Simulation summary

Q: What does r2SCAN give for Mg$_{8}$Pd$_{2}$Bi (C2/m, monoclinic)?
A: The volume of the conventional unit cell is 461.6 Å³ and the number of formula units Z is 2.

Q: What does PBE give for Ta2NbAl9 (C2/m)?
A: The volume of the conventional unit cell is 383.0 Å³ and the number of atoms in the cell is 24.

Q: What does PET-OMAD-S (machine-learned potential) give for Cs2SnHgCl6 (R-3)?
A: The volume of the conventional unit cell (hexagonal axes, Z = 3) is 928.6 Å³.

Task: estimate the r2SCAN result for Mn2Si (P-62m).
Answer: volume of the conventional unit cell (9 atoms) 117.2 Å³

Q: What does HSE12s give for Hf$_{6}$NiSb$_{2}$ (P$\bar{6}$2m, hexagonal)?
A: The volume of the conventional unit cell (Z = 1) is 185.1 Å³.

Q: What does rev-vdW-DF2 give for WC-type ruthenium monoboride?
A: The volume of the conventional unit cell is 20.36 Å³, the number of atoms in the cell is 2 and the volume per atom is 10.18 Å³.

Task: estimate the LDA result for CoNi$_{2}$Sn$_{6}$ (I4/mmm, tetragonal).
Answer: volume of the conventional unit cell (Z = 2) 346.1 Å³

Task: estimate the r2SCAN+U result for FeO$_{2}$ (iron dioxide) (P$\bar{3}$1m, trigonal).
Answer: volume of the conventional unit cell 87.48 Å³ and number of formula units Z 3